{"formula": "C₁₀H₆CuN₄O₄", "sg": "P2₁/c, #14", "xc": "r2SCAN+rVV10", "electron density of states mass [m_e]": 16, "effective density of conduction states at 300 K [per cm³]": 1.6e+21, "distance to the next conduction band of its spin [eV]": 0.00, "distance to the conduction bottom of the other spin [eV]": 0.34, "hole mass [m_e]": 15, "hole density of states mass [m_e]": 6.8}